Ca2Fe2Si2N [C2/m] | DFT (r2SCAN) | Weiss constant θ -933 K
Hf2ZrNi4Bi4 [I-42m], mobile holes (h⁺) | r2SCAN + spin-orbit coupling (remark: The undoped crystal's own electrons and holes change the coefficient by 10 μV/K or more up to 10¹⁸ per cm³ at 600 K and up to 10²⁰ at 900 K, and the second set's often at heavier doping and lower temperature too. Those values, of which some even have their sign reversed, hang on the gap, and on giving electrons and holes the same relaxation time. HSE06 gives these bands a gap of 0.63 eV) | thermoelectric power at 300 K and a carrier density of 1e+18 cm⁻³ 561 μV/K | thermoelectric power at 300 K and a carrier density of 1e+19 cm⁻³ 364 μV/K | thermoelectric power at 300 K and a carrier density of 1e+20 cm⁻³ 183 μV/K | thermoelectric power at 300 K and a carrier density of 1e+21 cm⁻³ 69 μV/K